Calculated properties

Formula, Space group, System, Method, Remark, Result
Rb3Pr3P4S16, "P-1, No. 2", "V_Pr, Wyckoff position 2i (0.25, 0.47, 1.0)", r²SCAN+rVV10 with HSE06 band edges, further charges may be stable, "zero-phonon energy for electron capture at a centre of charge -2 1.36 eV; E_rel (e⁻ capture at q = -2) 0.65 eV; mean phonon energy ħω for electron capture at q = -2 37 meV; HR factor S, lower limit (e⁻ capture, charge state -2) 17.8; classical NMP barrier (e⁻ capture, initial charge state -2) 0.19 eV; emission maximum assuming radiative electron capture by a center of charge -2 0.71 eV"
ordered ZnTe0.8S0.2, "Imm2, No. 44", H_i, r²SCAN+rVV10 with HSE06 band edges, -, zero-phonon line for hole capture in charge state 0 1.43 eV; Franck-Condon shift dFC for capture of a hole by a center of charge 0 1.14 eV; mean energy of the phonons coupled to hole capture by a centre of charge 0 111 meV; classical nonradiative hole-trapping barrier (defect charge 0 before capture) 0.02 eV
NaErO2, "C2/c, No. 15", "Mg_Na, atomic position 4e: 0, 0.82, 0.25", r²SCAN with HSE06 band edges, further charges may be stable, zero-phonon line for hole capture in charge state 0 5.35 eV; Franck-Condon shift dFC for capture of a hole by a center of charge 0 0.89 eV; mean energy of the phonons coupled to hole capture by a centre of charge 0 52 meV; lower bound to the Huang-Rhys S factor for hole capture at a centre in charge state 0 16.9; classical nonradiative hole-trapping barrier (defect charge 0 before capture) 5.63 eV; emission peak energy for radiative hole capture in charge state 0 4.46 eV
Hg3Se2Cl2, "I213, No. 199", V_Se, r²SCAN+rVV10 with HSE06 band edges, further charges may be stable, zero-phonon line for hole capture in charge state -2 2.42 eV; Franck-Condon shift dFC for capture of a hole by a center of charge -2 0.54 eV; mean energy of the phonons coupled to hole capture by a centre of charge -2 14 meV; classical nonradiative hole-trapping barrier (defect charge -2 before capture) 1.66 eV; emission peak energy for radiative hole capture in charge state -2 1.89 eV; 300 K emission peak width (FWHM) for capture of a VBM hole by the -2 charge state 0.40 eV
ordered GaAs0.875P0.125, "F-43m, No. 216", P_i, r²SCAN with HSE06 band edges, -, zero-phonon line for hole capture in charge state -1 0.88 eV; Franck-Condon shift dFC for capture of a hole by a center of charge -1 0.23 eV; mean energy of the phonons coupled to hole capture by a centre of charge -1 29 meV; lower bound to the Huang-Rhys S factor for hole capture at a centre in charge state -1 7.9; classical nonradiative hole-trapping barrier (defect charge -1 before capture) 0.46 eV; emission peak energy for radiative hole capture in charge state -1 0.65 eV
Mg6SeS5, "C2/m, No. 12", V_Se, r²SCAN with HSE06 band edges, -, zero-phonon line for hole capture in charge state +1 2.22 eV; Franck-Condon shift dFC for capture of a hole by a center of charge +1 0.88 eV; mean energy of the phonons coupled to hole capture by a centre of charge +1 35 meV; lower bound to the Huang-Rhys S factor for hole capture at a centre in charge state +1 25.3; classical nonradiative hole-trapping barrier (defect charge +1 before capture) 0.51 eV; emission peak energy for radiative hole capture in charge state +1 1.34 eV
InBr3, "R-3, No. 148", Mg_In, r²SCAN+rVV10 with HSE06 band edges, further charges may be stable, "zero-phonon energy for electron capture at a centre of charge 0 2.38 eV; E_rel (e⁻ capture at q = 0) 1.26 eV; mean phonon energy ħω for electron capture at q = 0 19 meV; HR factor S, lower limit (e⁻ capture, charge state 0) 66.2; classical NMP barrier (e⁻ capture, initial charge state 0) 0.25 eV; emission maximum assuming radiative electron capture by a center of charge 0 1.12 eV"
ZnAsF5, "C2/c, No. 15", Zn_i, r²SCAN with HSE06 band edges, "further charges may be stable; From another starting structure this defect rearranged the whole cell, so a lower form exists, its energies are upper limits, and its levels may be wrong", zero-phonon line for hole capture in charge state 0 3.41 eV; Franck-Condon shift dFC for capture of a hole by a center of charge 0 2.12 eV; mean energy of the phonons coupled to hole capture by a centre of charge 0 35 meV; emission peak energy for radiative hole capture in charge state 0 1.29 eV; 300 K emission peak width (FWHM) for capture of a VBM hole by the 0 charge state 0.84 eV
magnesite (MgCO3), "R-3c, No. 167", Tm_Mg, r²SCAN with HSE06 band edges, -, zero-phonon line for hole capture in charge state 0 5.71 eV; Franck-Condon shift dFC for capture of a hole by a center of charge 0 2.45 eV; mean energy of the phonons coupled to hole capture by a centre of charge 0 99 meV; lower bound to the Huang-Rhys S factor for hole capture at a centre in charge state 0 24.8; emission peak energy for radiative hole capture in charge state 0 3.26 eV
La3YO6, "Ia-3, No. 206", Mg_Y, r²SCAN with HSE06 band edges, further charges may be stable, "zero-phonon energy for electron capture at a centre of charge 0 3.47 eV; E_rel (e⁻ capture at q = 0) 1.32 eV; mean phonon energy ħω for electron capture at q = 0 49 meV; HR factor S, lower limit (e⁻ capture, charge state 0) 27.2; classical NMP barrier (e⁻ capture, initial charge state 0) 0.88 eV; emission maximum assuming radiative electron capture by a center of charge 0 2.15 eV"
Ba2AlNbO6, "Fm-3m, No. 225", H_i, r²SCAN with HSE06 band edges, further charges may be stable, zero-phonon line for hole capture in charge state 0 3.67 eV; Franck-Condon shift dFC for capture of a hole by a center of charge 0 0.91 eV; mean energy of the phonons coupled to hole capture by a centre of charge 0 78 meV; lower bound to the Huang-Rhys S factor for hole capture at a centre in charge state 0 11.6; classical nonradiative hole-trapping barrier (defect charge 0 before capture) 2.09 eV; emission peak energy for radiative hole capture in charge state 0 2.76 eV
Y3InO6, "R-3, No. 148", "V_O, Wyckoff site 18f, x = 0.03, y = 0.21, z = 0.4", r²SCAN with HSE06 band edges, further charges may be stable, zero-phonon line for hole capture in charge state +1 2.78 eV; Franck-Condon shift dFC for capture of a hole by a center of charge +1 1.16 eV; mean energy of the phonons coupled to hole capture by a centre of charge +1 44 meV; lower bound to the Huang-Rhys S factor for hole capture at a centre in charge state +1 26.6; classical nonradiative hole-trapping barrier (defect charge +1 before capture) 0.57 eV; emission peak energy for radiative hole capture in charge state +1 1.62 eV
Sr2CuO2Br, "R-3m, No. 166", V_Br, r²SCAN with HSE06 band edges, -, zero-phonon line for hole capture in charge state 0 2.73 eV; Franck-Condon shift dFC for capture of a hole by a center of charge 0 0.71 eV; mean energy of the phonons coupled to hole capture by a centre of charge 0 26 meV; lower bound to the Huang-Rhys S factor for hole capture at a centre in charge state 0 27.3; classical nonradiative hole-trapping barrier (defect charge 0 before capture) 1.43 eV; emission peak energy for radiative hole capture in charge state 0 2.02 eV